| formula | symmetry | functional | remark | me* [m0] |
|---|---|---|---|---|
| Co2OF3 | Cmcm | r2SCAN+U | - | 11.00 |
| Rb₂LiBiF₆ | Fm-3m, no. 225 | r2SCAN | - | 2.20 |
| Tl3BiPa2O9 | P-3m1 | r2SCAN | - | 6.50 |
| CoSnCl₆ | R-3, no. 148 | HSE06 | - | 0.68 |
| NiP₂O₇ | P-1, no. 2 | r2SCAN+U | - | 3.50 |
| RbBa₂O₆At | R-3, no. 148 | PBEsol | - | 0.69 |
| In₂Al₃As₄P | I-4m2, no. 119 | PBEsol | - | 0.08 |
| C6H4ClNO | P21 | mTASK | doubtful | 4.89 |